{"formula": "La2Pd", "sg": "Pnma", "xc": "DFT (r2SCAN)", "shear modulus [GPa]": 13, "Young's modulus [GPa]": 35}
{"formula": "ScAl2CON", "sg": "R-3m", "xc": "DFT (r2SCAN)", "shear modulus [GPa]": 135, "Young's modulus [GPa]": 327}
{"formula": "BaMg3Zn2", "sg": "P6/mmm", "xc": "DFT (r2SCAN)", "shear modulus [GPa]": 20, "Young's modulus [GPa]": 50}
{"formula": "TiMn5Co6", "sg": "Immm", "xc": "DFT (r2SCAN)", "shear modulus [GPa]": 107, "Young's modulus [GPa]": 272, "Poisson ratio": 0.27, "density [g/cm³]": 7.94, "hydrostatic bulk modulus [GPa]": 194, "universal anisotropy index": 0.25}
{"formula": "Cr2Si5O12", "sg": "P-1", "xc": "r2SCAN+U", "shear modulus [GPa]": 38, "Young's modulus [GPa]": 90}
{"formula": "ScTi2Co3", "sg": "P4/mmm", "xc": "DFT (r2SCAN)", "shear modulus [GPa]": 85, "Young's modulus [GPa]": 213}
{"formula": "Hf2Ga3Al", "sg": "Cmmm", "xc": "DFT (r2SCAN)", "shear modulus [GPa]": 72, "Young's modulus [GPa]": 179}
{"formula": "Ba3CaTe4", "sg": "Cmmm", "xc": "r2SCAN+rVV10", "shear modulus [GPa]": 19.8, "Young's modulus [GPa]": 49.9, "Poisson ratio": 0.26, "density [g/cm³]": 4.95, "hydrostatic bulk modulus [GPa]": 34.2, "universal anisotropy index": 1.3}
{"formula": "Sc5NiAg4", "sg": "P4/mmm", "xc": "DFT (r2SCAN)", "shear modulus [GPa]": 34.3, "Young's modulus [GPa]": 91.7, "Poisson ratio": 0.34, "density [g/cm³]": 6.24, "hydrostatic bulk modulus [GPa]": 93.4, "universal anisotropy index": 0.41}
{"formula": "K2HAsO4·6H2O", "sg": "Cc", "xc": "DFT (r2SCAN)", "shear modulus [GPa]": 8.7, "Young's modulus [GPa]": 23.3, "Poisson ratio": 0.34, "density [g/cm³]": 2.00, "hydrostatic bulk modulus [GPa]": 24.5, "universal anisotropy index": 0.24}
{"formula": "Mg13Ag3", "sg": "P-6m2", "xc": "DFT (r2SCAN)", "shear modulus [GPa]": 30.2, "Young's modulus [GPa]": 75.1, "Poisson ratio": 0.24, "density [g/cm³]": 3.25, "hydrostatic bulk modulus [GPa]": 48.9, "universal anisotropy index": 0.15}
{"formula": "P2S7", "sg": "P-1", "xc": "r2SCAN+rVV10", "shear modulus [GPa]": 8.9, "Young's modulus [GPa]": 21.7, "Poisson ratio": 0.22, "density [g/cm³]": 2.22, "hydrostatic bulk modulus [GPa]": 12.2, "universal anisotropy index": 1.6}